{"formula": "tetragonal PbTiO3", "sg": "P4mm", "xc": "DFT-PBE", "remark": "doubtful: it relaxed to a cell whose proportions differ from the given one's by over 8%", "unit cell volume (5 atoms) [Å³]": 70.48}